Simulation summary

Pt3Sc (P63/mmc) | r²SCAN | R(450 nm) 61 % | R(550 nm) 54 % | R(633 nm) 50 % | R(650 nm) 49 %
Ir4NbCa2Ge3 (P-4m2) | r²SCAN | R(450 nm) 46 % | R(550 nm) 47 % | R(633 nm) 51 % | R(650 nm) 53 %
Ir6Sc2P (Fm-3m) | r²SCAN | R(450 nm) 55 % | R(550 nm) 63 % | R(633 nm) 57 % | R(650 nm) 57 %
Y2Zn6Ge3 (P-62m) | r²SCAN | R(450 nm) 63 % | R(550 nm) 60 % | R(633 nm) 60 % | R(650 nm) 59 %
Mo4Nb5Hf (P4/mmm) | r²SCAN | R(450 nm) 58 % | R(550 nm) 59 % | R(633 nm) 59 % | R(650 nm) 59 %
Al3CuSr (I4mm) | r²SCAN | R(450 nm) 51 % | R(550 nm) 58 % | R(633 nm) 55 % | R(650 nm) 53 %
Sr3Mg3Ga8 (Immm) | r²SCAN | R(450 nm) 64 % | R(550 nm) 60 % | R(633 nm) 58 % | R(650 nm) 58 %
CaMg2Au (Cmcm) | r²SCAN | R(450 nm) 70 % | R(550 nm) 64 % | R(633 nm) 67 % | R(650 nm) 68 %
LaScPt (P4/nmm) | r²SCAN | R(450 nm) 38 % | R(550 nm) 59 % | R(633 nm) 58 % | R(650 nm) 58 %
ZnZrHf2 (P4mm) | r²SCAN | R(450 nm) 43 % | R(550 nm) 60 % | R(633 nm) 60 % | R(650 nm) 60 %
ordered Ni3In0.5Al0.5 (P4/mmm) | r²SCAN | R(450 nm) 58 % | R(550 nm) 68 % | R(633 nm) 67 % | R(650 nm) 67 %
Ni2YCa (R3m) | r2SCAN+rVV10 | R(450 nm) 48 % | R(550 nm) 46 % | R(633 nm) 51 % | R(650 nm) 52 %
Pd8GeBi2 (Immm) | r²SCAN | R(450 nm) 46 % | R(550 nm) 55 % | R(633 nm) 58 % | R(650 nm) 58 %
Ir2V4CN (P-3m1) | r²SCAN | R(450 nm) 64 % | R(550 nm) 68 % | R(633 nm) 67 % | R(650 nm) 66 %
CuMg2Ca2 (Ibam) | r²SCAN | R(450 nm) 73 % | R(550 nm) 78 % | R(633 nm) 81 % | R(650 nm) 81 %
AuPtPdLa2 (P21/m) | r²SCAN | R(450 nm) 45 % | R(550 nm) 46 % | R(633 nm) 47 % | R(650 nm) 47 %
TlPd6Ti (P4/mmm) | r²SCAN | R(450 nm) 65 % | R(550 nm) 67 % | R(633 nm) 63 % | R(650 nm) 63 %
Pt7IrRh4 (P-3m1) | r²SCAN | R(450 nm) 76 % | R(550 nm) 80 % | R(633 nm) 80 % | R(650 nm) 81 %
NbZr3Sc2N6 (C2/m) | r²SCAN | R(450 nm) 52 % | R(550 nm) 80 % | R(633 nm) 84 % | R(650 nm) 85 %
Sn3Pt4Ca2 (Cmce) | r²SCAN | R(450 nm) 42 % | R(550 nm) 52 % | R(633 nm) 61 % | R(650 nm) 62 %
Pt2YLa2 (P4/mbm) | r²SCAN | R(450 nm) 43 % | R(550 nm) 47 % | R(633 nm) 58 % | R(650 nm) 59 %
Y5Sb4Te (I4/mmm) | r2SCAN+rVV10 | R(450 nm) 37 % | R(550 nm) 38 % | R(633 nm) 38 % | R(650 nm) 38 %
AgPd5Sc2 (Pbam) | r²SCAN | R(450 nm) 69 % | R(550 nm) 61 % | R(633 nm) 56 % | R(650 nm) 56 %
Zn4Au2La (P42/mnm) | r²SCAN | R(450 nm) 61 % | R(550 nm) 65 % | R(633 nm) 63 % | R(650 nm) 64 %